According to r2SCAN+rVV10, BaP3 (No. 12) has a cell volume V (16 atoms) of 393.4 Å³.
At the DFT (r2SCAN) level, Mg4Ni7Ge6 (Im-3m) shows a cell volume V of 470.9 Å³ and a number of formula units Z of 2.
According to vdW-DF-cx, TlIn2Cl3 (No. 12) has a cell volume V (Z = 4) of 684.2 Å³.
According to rVV10, fcc Ar (Fm-3m) has a cell volume V (4 atoms) of 135.5 Å³.
At the r2SCAN+rVV10 level, Ta2CSeS (No. 150) shows a cell volume V (70 atoms) of 1189 Å³.
According to r2SCAN+rVV10, MgLaNi2P2 (No. 164) has a cell volume V (6 atoms) of 95.06 Å³ and a volume per atom of 15.84 Å³.
At the r2SCAN+rVV10 level, In6Se7 (P21/m) shows a cell volume V of 669.2 Å³, a number of atoms in the cell of 26 and a volume per atom of 25.74 Å³.
According to r2SCAN+rVV10, K3SbSeS3 (No. 161) has a cell volume V (hexagonal axes) of 1401 Å³ and a number of atoms in the cell of 48.
According to DFT (r2SCAN), FeAs2O6 (No. 162) has a cell volume V of 90.81 Å³ and a number of atoms in the cell of 9.
According to DFT-PBEsol, MgHfSn2 (No. 166) has a cell volume V (hexagonal axes) of 267.0 Å³ and a number of atoms in the cell of 12.
At the DFT (r2SCAN) level, La4PdIn12 (No. 229) shows a cell volume V (Z = 2) of 883.7 Å³.
At the rVV10 level, titanium triselenide (No. 11) shows a cell volume V (8 atoms) of 179.9 Å³.
At the MS0 level, Rb2LiBi (No. 63) shows a cell volume V (16 atoms) of 663.1 Å³.
According to r2SCAN+rVV10, hexagonal vanadium diboride has a cell volume V of 23.16 Å³, a number of formula units Z of 1 and a volume per atom of 7.720 Å³.
At the HSEsol level, Ba2AuAgAs2 (No. 38) shows a cell volume V (Z = 2) of 320.0 Å³ and a volume per atom of 26.66 Å³.
At the rVV10 level, PtSnV2Se8 (No. 12) shows a cell volume V of 551.5 Å³ and a number of formula units Z of 2.
At the DFT (r2SCAN) level, GeSi3C4 (I-42m) shows a cell volume V of 171.4 Å³ and a number of formula units Z of 2.
According to PBEsol+D3(BJ)-ATM, Sn4Se3S5 (Cm) has a cell volume V (24 atoms) of 536.6 Å³ and a volume per atom of 22.36 Å³.
According to r2SCAN+U+rVV10, ferrous aluminate (No. 141) has a cell volume V (Z = 4) of 269.4 Å³ and a volume per atom of 9.620 Å³.
According to PET-MAD-S 1.6 (machine-learned potential), polar orthorhombic zirconium(IV) oxide has a cell volume V (12 atoms) of 136.4 Å³.
According to DFT (r2SCAN), WAl5 (P6322) has a cell volume V (12 atoms) of 180.9 Å³.
According to DFT-PBEsol, PtRh2Ga (No. 65) has a cell volume V of 111.7 Å³ and a number of atoms in the cell of 8.
According to DFT (r2SCAN), Pt2Pb (Fd-3m) has a cell volume V (24 atoms) of 459.1 Å³ and a volume per atom of 19.13 Å³.
At the DFT (r2SCAN) level, CsNa2Cd2F7 (No. 139) shows a cell volume V (Z = 2) of 378.2 Å³.
At the r2SCAN+rVV10 level, Rb2Ga2SeS3 (Cm) shows a cell volume V of 457.8 Å³ and a number of atoms in the cell of 16.
According to DFT (r2SCAN), CaLa3Rh4O14 (No. 51) has a cell volume V of 559.2 Å³ and a number of formula units Z of 2.
At the hybrid DFT (HSE06) level, Ra2PbPoO6 (No. 12) shows a cell volume V (20 atoms) of 333.8 Å³.
At the DFT-PBEsol level, CoAgAl2 (No. 123) shows a cell volume V (Z = 1) of 54.46 Å³ and a volume per atom of 13.62 Å³.
At the HSE06+D3 level, Cu3AsS4 (No. 121) shows a cell volume V of 281.6 Å³, a number of formula units Z of 2 and a volume per atom of 17.60 Å³.
At the DFT-PBEsol level, CaLa2CrO6 (No. 148) shows a cell volume V (hexagonal axes, 30 atoms) of 387.7 Å³.
According to DFT (LDA), CsClF6 (R-3) has a cell volume V (hexagonal axes, Z = 3) of 368.2 Å³.
At the DFT (r2SCAN) level, ordered Al2CSe0.5S0.5 (No. 82) shows a cell volume V of 253.3 Å³ and a number of atoms in the cell of 16.